{"compound": "glassy 67.5HfO2-18.3Al2O3-7.1SiO2-7.1TiO2 (mol%)", "method": "r2SCAN+rVV10", "remark": "a learned potential made the glass", "lattice vibrational entropy at 300 K [k_B per atom]": 2.12, "zero-point energy (ZPE) [meV per atom]": 76.9}
{"compound": "LaNi2B2", "space_group": "#15", "method": "r2SCAN", "E_hull [meV per atom]": 21, "energy of cohesion [eV/atom]": 5.60, "N(EF) [per eV per atom]": 0.47, "unrenormalized Sommerfeld coefficient γ0 [mJ/(mol K²)]": 5.60, "crystallographic density Dx [g cm⁻³]": 7.03}
{"compound": "V3Mn4Si", "space_group": "#166", "method": "r2SCAN", "E_hull [meV per atom]": 0.0, "energy of cohesion [eV/atom]": 4.28, "N(EF) [per eV per atom]": 0.23, "unrenormalized Sommerfeld coefficient γ0 [mJ/(mol K²)]": 4.40, "crystallographic density Dx [g cm⁻³]": 6.33}
{"compound": "TiV3N2", "space_group": "#74", "method": "PBEsol+DMFT", "Sommerfeld coefficient [mJ/(mol K²)]": 18.144}
{"compound": "ScTi2GaN", "space_group": "#123", "method": "r2SCAN", "E_hull [meV per atom]": 103, "energy of cohesion [eV/atom]": 5.32, "N(EF) [per eV per atom]": 0.65, "unrenormalized Sommerfeld coefficient γ0 [mJ/(mol K²)]": 7.65, "crystallographic density Dx [g cm⁻³]": 5.08}
{"compound": "NaGaTe2", "space_group": "I4/mcm", "method": "r2SCAN+rVV10, harmonic, at constant volume", "harmonic heat capacity CV at 298 K (r2SCAN) [J/(mol K)]": 96.8}
{"compound": "Pd7Au5", "space_group": "C2/m", "method": "r2SCAN", "E_hull [meV per atom]": 36, "energy of cohesion [eV/atom]": 3.87, "N(EF) [per eV per atom]": 1.00, "unrenormalized Sommerfeld coefficient γ0 [mJ/(mol K²)]": 28.4, "crystallographic density Dx [g cm⁻³]": 14.95, "formation energy with SOC [eV/atom]": -0.067}
{"compound": "Li4Ca(BO3)2", "space_group": "Pnnm", "method": "r2SCAN", "heat capacity at 50 K and constant volume [J/(mol K)]": 18, "heat capacity at 100 K and constant volume [J/(mol K)]": 69, "heat capacity at 200 K and constant volume [J/(mol K)]": 157, "heat capacity at 298 K and constant volume [J/(mol K)]": 211, "heat capacity at 600 K and constant volume [J/(mol K)]": 280, "heat capacity at 1000 K and constant volume [J/(mol K)]": 306}
{"compound": "hexagonal divanadium nitride (V2N)", "method": "PBEsol+DMFT", "Sommerfeld coefficient [mJ/(mol K²)]": 5.022}
{"compound": "Ca6Rh2N", "space_group": "P21/c", "method": "r2SCAN", "E_hull [meV per atom]": 45, "energy of cohesion [eV/atom]": 3.62, "N(EF) [per eV per atom]": 0.40, "unrenormalized Sommerfeld coefficient γ0 [mJ/(mol K²)]": 8.46, "crystallographic density Dx [g cm⁻³]": 3.38}
{"compound": "CrNi5", "space_group": "#123", "method": "PBEsol+DMFT", "Sommerfeld coefficient [mJ/(mol K²)]": 52.800}
{"compound": "CrNb4C2S4", "space_group": "#10", "method": "r2SCAN", "E_hull [meV per atom]": 15, "energy of cohesion [eV/atom]": 6.14, "N(EF) [per eV per atom]": 0.37, "unrenormalized Sommerfeld coefficient γ0 [mJ/(mol K²)]": 9.6, "crystallographic density Dx [g cm⁻³]": 5.78}
{"compound": "BiRh2Se2", "space_group": "#11", "method": "r2SCAN", "E_hull [meV per atom]": 115, "energy of cohesion [eV/atom]": 3.99, "N(EF) [per eV per atom]": 0.50, "unrenormalized Sommerfeld coefficient γ0 [mJ/(mol K²)]": 5.85, "crystallographic density Dx [g cm⁻³]": 8.99, "formation energy with SOC [eV/atom]": -0.328}
{"compound": "Na2CuSbS4", "space_group": "#38", "method": "PBEsol+DMFT", "Sommerfeld coefficient [mJ/(mol K²)]": 8.512}
{"compound": "YCo2BGe", "space_group": "#107", "method": "PBEsol+DMFT", "Sommerfeld coefficient [mJ/(mol K²)]": 6.965}
{"compound": "Sr2ScPt7P3", "space_group": "#119", "method": "r2SCAN", "E_hull [meV per atom]": 0.0, "energy of cohesion [eV/atom]": 5.54, "N(EF) [per eV per atom]": 0.30, "unrenormalized Sommerfeld coefficient γ0 [mJ/(mol K²)]": 9.2, "crystallographic density Dx [g cm⁻³]": 12.11, "formation energy with SOC [eV/atom]": -1.080}
{"compound": "BiTiS2", "space_group": "#156", "method": "r2SCAN+rVV10", "E_hull [meV per atom]": 48, "energy of cohesion [eV/atom]": 4.49, "N(EF) [per eV per atom]": 0.63, "unrenormalized Sommerfeld coefficient γ0 [mJ/(mol K²)]": 5.96, "crystallographic density Dx [g cm⁻³]": 6.33, "formation energy with SOC [eV/atom]": -1.101}
{"compound": "TiIn", "space_group": "Pmma", "method": "r2SCAN", "E_hull [meV per atom]": 42, "energy of cohesion [eV/atom]": 3.76, "N(EF) [per eV per atom]": 0.49, "unrenormalized Sommerfeld coefficient γ0 [mJ/(mol K²)]": 2.32, "crystallographic density Dx [g cm⁻³]": 6.94}
{"compound": "CrAsSe", "space_group": "#198", "method": "r2SCAN", "heat capacity at 50 K and constant volume [J/(mol K)]": 15.6, "heat capacity at 100 K and constant volume [J/(mol K)]": 42.3, "heat capacity at 200 K and constant volume [J/(mol K)]": 63.6, "heat capacity at 298 K and constant volume [J/(mol K)]": 69.3, "heat capacity at 600 K and constant volume [J/(mol K)]": 73.5, "heat capacity at 1000 K and constant volume [J/(mol K)]": 74.4}
{"compound": "V4S9Br4", "space_group": "#129", "method": "r2SCAN+rVV10", "phonon entropy at 50 K [J/(mol K)]": 56, "phonon entropy at 100 K [J/(mol K)]": 160, "phonon entropy at 200 K [J/(mol K)]": 350, "phonon entropy at 298 K [J/(mol K)]": 490, "phonon entropy at 600 K [J/(mol K)]": 765, "phonon entropy at 1000 K [J/(mol K)]": 978}
{"compound": "MgSnP2", "space_group": "I-42d", "method": "PBEsol", "αV/3 (300 K) [×10⁻⁶ K⁻¹]": 3.247, "mode-averaged Grüneisen parameter at T = 300 K": 0.398, "Cp at 300 K [J/(mol K)]": 88.92, "S_298.15 [J/(mol K)]": 115.72}
{"compound": "HfTiZr2O2", "space_group": "#1", "method": "PBEsol+DMFT", "Sommerfeld coefficient [mJ/(mol K²)]": 4.854}
{"compound": "Sr2Pt7AlP3", "space_group": "#119", "method": "r2SCAN", "E_hull [meV per atom]": 7, "energy of cohesion [eV/atom]": 5.36, "N(EF) [per eV per atom]": 0.33, "unrenormalized Sommerfeld coefficient γ0 [mJ/(mol K²)]": 10.0, "crystallographic density Dx [g cm⁻³]": 12.22, "formation energy with SOC [eV/atom]": -0.936}
{"compound": "V3(P2S6)2", "space_group": "C2", "method": "r2SCAN+rVV10", "E_hull [meV per atom]": 14, "energy of cohesion [eV/atom]": 4.12, "N(EF) [per eV per atom]": 0.26, "unrenormalized Sommerfeld coefficient γ0 [mJ/(mol K²)]": 11.6, "crystallographic density Dx [g cm⁻³]": 2.87}